Simulation summary

According to DFT-HSE06, the (010) surface of BaZnTe2O7 [Ama2] (ending in Ba over 2 O, from the bulk band edges) has a surface electron affinity χ of 2.32 eV.